{"formula": "farringtonite (Mg3P2O8)", "xc": "r2SCAN, with faces that a learned potential relaxed and DFT didn't", "formation energy of a 5 nm particle, from slabs that a learned potential relaxed and DFT didn't [eV per atom]": -2.772}